Simulation summary

DFT (r2SCAN) predicts that HoZnSn2 (P4/nmm) has a number of electrons in occupied 5d states per Ho atom of 2.5, a centroid of the occupied Ho 5d PDOS (EF = 0) of -2.41 eV, a number of electrons in occupied 3d states per Zn atom of 10, a centroid of the occupied Zn 3d PDOS (EF = 0) of -7.78 eV, a number of electrons in occupied 5s states per Sn atom of 1.5 and a centroid of the occupied Sn 5s PDOS (EF = 0) of -7.40 eV.

hybrid DFT (HSE06) predicts that LaZr3 (P-6m2) has a N(E) within ~0.2 eV of EF of 0.831 states/eV per atom, a Fermi velocity averaged over the Fermi surface of 3.208 10⁵ m/s, a Voigt–Reuss–Hill shear modulus of 33.72 GPa, a polycrystalline Young's modulus (Hill) of 86.77 GPa, a C11 of 126.6 GPa and a C12 of 41.49 GPa.

DFT (r2SCAN) gives Pd6Au2BP (R-3) an unscreened intraband plasma energy of 3.47 eV, a lowest unscreened intraband plasma energy over electric-field directions of 3.39 eV, a localised surface plasmon Q factor (−ε1/ε2) for 633 nm light of 0.01, a total solar absorptance of an opaque surface of 43 %, a T_vis of a 10 nm film of 23 % and a width of the hyperbolic region of 0.00 eV.

optB88-vdW predicts that Sr2CuO2Cl (R-3m) has an electron effective mass m* of 0.63 m0.

DFT (r2SCAN) predicts that Y2Hf3Si4 (P2_1/c) has an electronic density of states N(EF) with SO coupling of 0.60 per eV per atom and a cohesive energy including spin-orbit coupling of 5.87 eV atom⁻¹.

hybrid DFT (HSE06) gives the (001) surface of CrBr2 (C2/m) (ending in Br over Cr, from the bulk band edges) a surface electron affinity χ of 3.48 eV.

r2SCAN with HSE06 band edges gives interstitial Al (Al_i) in aluminum orthotantalate (C2/m) (in the growth regime where the defect forms most readily) a formation energy E_f of the defect with charge +3 for a Fermi level at the top of the valence band of -7.45 eV, a formation energy E_f of the defect with charge +2 for a Fermi level at the top of the valence band of -4.30 eV, a formation energy E_f of the defect with charge +1 for a Fermi level at the top of the valence band of -0.42 eV, a formation energy E_f of the defect with charge 0 for a Fermi level at the top of the valence band of 4.87 eV and a formation energy E_f of the defect with charge -1 for a Fermi level at the top of the valence band of 9.81 eV.

PBEsol+DMFT gives PtCo3Al (Imm2) (keeping the PtCu3Al lattice) a computed VBM–CBM gap of 0.00 eV.